Calculated properties

At the r2SCAN's bands fitted to HSE06's (with spin-orbit coupling) level, BaSrMgP2 in Cmc21 (temperature: 900, bands: hse06, carriers: electrons, doping: 19) shows a HSE06 band gap of the underlying bands, including spin–orbit coupling of 1.62 eV. At the r2SCAN's bands fitted to HSE06's (with spin-orbit coupling) level, cubic Na3SbSe4 shows a HSE06 band gap of the underlying bands, including spin–orbit coupling of 1.88 eV.